Crystal, Method, Barium electric field gradient (Vzz) [×10²¹ V/m²], Quadrupole asymmetry parameter for barium, abs(CQ) for Ba [MHz], Highest nuclear quadrupole resonance frequency of barium [MHz], Calcium electric field gradient (Vzz) [×10²¹ V/m²], Quadrupole asymmetry parameter for calcium
podlesnoite (BaCa2(CO3)2F2), r2SCAN meta-GGA, 5.98, 0.30, 34.1, 17.3, -1.66, 0.53